Simulation summary

Formula & Symmetry & Case & Functional & Remark & Result \\
\hline
iron(II) titanate & #1 & - & r2SCAN+U and HSE06 & - & ν of the strongest IR band 283 cm-1; absolute infrared intensity of the most intense band 902 km/mol; sum of infrared (IR) band intensities 6015 km/mol; highest infrared-active longitudinal optical mode frequency 777 cm-1 \\
LiCrV(PO$_{4}$)$_{2}$(OH)$_{2}$ & #1 & - & r2SCAN+U shifted to the HSE06 gap & - & n(0) 1.87; high-frequency dielectric constant 3.50; index of refraction at 589 nm 1.95; optical birefringence (λ → ∞) 0.116; Δn(589 nm) 0.170; E$_{onset}$ (direct absorption, α = 1/μm) 2.60 eV \\
ZrMoO$_{4}$ & #12 & - & r2SCAN+U & - & shear elastic modulus 95.7 GPa; Young modulus 251 GPa; Poisson's ratio σ 0.31; mass density 5.66 g/cm3; modulus of hydrostatic compression 217 GPa; universal anisotropy index (5G_V/G$_{R}$ + K$_{V}$/K$_{R}$ − 6) 2.1 \\
ZnHg$_{3}$S$_{4}$ & #215 & - & Stillinger-Weber (force field) & - & atomic volume 23.8 Å³ per atom \\
LaGa$_{2}$ & #191 & - & r²SCAN & - & percentage change in lattice constant a for a volume change of 1% 0.28; per cent change in c-axis length for a unit-cell volume change of 1 per cent 0.45 \\
KAg2UCl8 & P-1 & - & HSE & - & largest magnitude of the magnetisation integrated over one U-centred atomic sphere 1.07 Bohr magnetons \\
Cd$_{2}$SnSSe$_{2}$ & #164 & - & HSE & doubtful: it includes the strain energy of another functional's geometry & heat of formation -0.52 eV/atom \\
CaIn2O4 & Fd-3m & Ca vacancy & r2SCAN with HSE06 band edges & - & unpaired electron number in the q = -1 state 1; unpaired electron number in the q = -2 state 0.00 \\
SrZrNi2As2 & P63/mmc & - & r²SCAN & - & magnitude of the Zr quadrupole coupling constant 3.22 MHz; highest Zr NQR frequency 0.966 MHz; principal EFG component V$_{zz}$ at the Ni site 3.18 ×10²¹ V/m²; asymmetry parameter of the electric field gradient at Ni 0.00; magnitude of the Ni quadrupole coupling constant 12.4 MHz; highest Ni NQR frequency 6.22 MHz \\
K$_{2}$Pb(SeO$_{3}$)$_{2}$ & #166 & - & r²SCAN & - & Bader partial charge averaged over K sites 0.89 e; Bader partial charge averaged over Pb sites 1.43 e; Bader partial charge averaged over Se sites 1.94 e; Bader partial charge averaged over O sites -1.18 e \\
Lu$_{2}$Ni$_{2}$In & #65 & - & r²SCAN & - & principal EFG component V$_{zz}$ at the Lu site -5.52 ×10²¹ V/m²; asymmetry parameter of the electric field gradient at Lu 0.18; magnitude of the Lu quadrupole coupling constant 466 MHz; highest Lu NQR frequency 99.5 MHz; principal EFG component V$_{zz}$ at the Ni site 5.46 ×10²¹ V/m²; asymmetry parameter of the electric field gradient at Ni 0.56 \\
copper(II) hexafluoroarsenate & #2 & - & r2SCAN+U+rVV10 & - & principal EFG component V$_{zz}$ at the Cu site 27.3 ×10²¹ V/m²; asymmetry parameter of the electric field gradient at Cu 0.63; magnitude of the Cu quadrupole coupling constant 145 MHz; highest Cu NQR frequency 77.2 MHz; principal EFG component V$_{zz}$ at the As site 4.09 ×10²¹ V/m²; asymmetry parameter of the electric field gradient at As 0.38 \\
Co$_{2}$ScSnO$_{6}$ & #146 & - & HSE & - & largest magnitude of the magnetisation integrated over one Co-centred atomic sphere 2.58 Bohr magnetons \\
Sr$_{3}$P & #62 & - & r2SCAN+rVV10 & - & ρ × λ (worst axis) 783 ×10⁻¹⁶ Ω m²; transport spin polarisation -13 % \\
Sc$_{2}$CuAs & #11 & - & r²SCAN & - & PDOS(E$_{F}$) of scandium 3d orbitals per eV per atom of Sc 1.19; PDOS(E$_{F}$) of copper 3d orbitals per eV per atom of Cu 0.11; PDOS(E$_{F}$) of arsenic 4s orbitals per eV per atom of As 0.011; PDOS(E$_{F}$) of arsenic 4p orbitals per eV per atom of As 0.079 \\
ZnPSeS$_{2}$ & #12 & - & r2SCAN+rVV10 & - & bulk modulus B$_{0}$ 33 GPa \\